Calculated properties

Task: estimate the r²SCAN result for YLaS3 (space group Pnma, orthorhombic).
Answer: volume 23 Å³ per atom

Task: estimate the r2SCAN+SOC result for holes in GaScO3 (space group P63/mmc, hexagonal).
Answer: Seebeck coefficient at 900 K (doping 1e+18 per cm³) 812 μV/K, Seebeck coefficient at 900 K (doping 1e+19 per cm³) 614 μV/K, Seebeck coefficient at 900 K (doping 1e+20 per cm³) 418 μV/K and Seebeck coefficient at 900 K (doping 1e+21 per cm³) 242 μV/K